{"compound": "TaW3 intermetallic", "space_group": "Immm", "method": "DFT-HSE06", "density of electronic states g(E) within roughly 0.2 eV on either side of the Fermi level [states/eV per atom]": 0.301, "average Fermi velocity [10⁵ m/s]": 8.599, "G_Hill [GPa]": 132.2, "VRH Young's modulus [GPa]": 345.5, "Hill-averaged Poisson ratio": 0.307, "aggregate compressional wave velocity V_P [km s⁻¹]": 5.035}
{"compound": "La3Mg2 intermetallic", "space_group": "I4/mmm", "method": "DFT-r2SCAN", "shear modulus [GPa]": 20.5, "Young's modulus [GPa]": 50.2, "Poisson coefficient": 0.22, "ρ [g/cm3]": 4.68, "K [GPa]": 30.3, "Ranganathan–Ostoja-Starzewski anisotropy index": 2.1}
{"compound": "cobalt hafnium chloride CoHfCl6", "space_group": "C2/c", "method": "r2SCAN+U+rVV10", "m_h* along b [m₀]": 8.1, "a-axis hole mass m_h,a [m₀]": 8.7, "hole effective mass along the c axis [m₀]": 33}
{"compound": "K2Tl2Te2Se", "space_group": "C2/m", "method": "r2SCAN+rVV10", "solar absorptance at zero transmittance [%]": 64, "luminous transmittance T_lum for a 10 nm thin film [%]": 66, "spectral width of the hyperbolic regime [eV]": 0.69, "average interband ε₂ between 800 and 2500 nm": 13}